We ran r2SCAN+rVV10 shifted to the HSE06 gap on K2BiAlTe4 in I-42m and found that its refractive index in the long-wavelength limit is 2.88, its electronic dielectric constant is 8.31, its refractive index at 589 nm is 3.44, its zero-frequency electronic birefringence Δn(0) is 0.532, its refractive-index anisotropy at 589 nm is 0.576 and its absorption threshold for vertical transitions at α = 1 μm⁻¹ is 1.86 eV.

When Na2SrVCl6 in R3 is calculated with r2SCAN+U+rVV10 shifted to the HSE06 gap, the refractive index in the long-wavelength limit is 1.66, the electronic dielectric constant is 2.76, the refractive index at 589 nm is 1.68, the zero-frequency electronic birefringence Δn(0) is 0.002, the refractive-index anisotropy at 589 nm is 0.002 and the V-number is 47.